Crystal & Space group & Case & Theory & Result \\
\hline
Cd3ZnS3Te & Pm & +0.5% biaxial strain in the (010) plane & DFT (PBEsol) & energy relative to the unstrained cell 0.341 meV/atom; mean in-plane stress, positive in tension 0.431 GPa \\
Cd3Hg2S5 & R3m & -1% uniaxial strain along [0001] & Stillinger-Weber (force field) & energy relative to the unstrained cell 0.765 meV/atom; uniaxial stress, positive in tension -0.979 GPa \\
LaTaO4 & I41/a & +3.6% biaxial strain in the (001) plane, other dimensions held & r2SCAN meta-GGA & energy relative to the unstrained cell 32.40 meV/atom; mean in-plane stress, positive in tension 9.157 GPa \\
Ag1 Ba1 N1 & C2/c & uniaxially strained by +2.4% along [010] & r2SCAN meta-GGA & energy relative to the unstrained cell 2.234 meV/atom; uniaxial stress, positive in tension 1.399 GPa \\
Bi1 F12 Mg1 Sb1 & P1 & +3% biaxial strain parallel to (001) & r2SCAN+D3(BJ) & energy relative to the unstrained cell 4.149 meV/atom; mean in-plane stress, positive in tension 1.594 GPa \\
indium monosulfide & Pnnm & sheared by +2.25% between the [010] and [100] axes & MACE-MPA-0 (machine-learned potential) & energy relative to the unstrained cell 0.840 meV/atom; shear stress 0.480 GPa \\
strontium orthogermanate & Ama2 & -3% biaxial strain parallel to (010) & SevenNet-l3i5 (machine-learned potential) & energy relative to the unstrained cell 8.365 meV/atom; mean in-plane stress, positive in tension -2.752 GPa \\
C16H4Br4N4 & P-1 & +2.4% biaxial strain in the (100) plane & rVV10 & energy relative to the unstrained cell 1.686 meV/atom; mean in-plane stress, positive in tension 0.730 GPa \\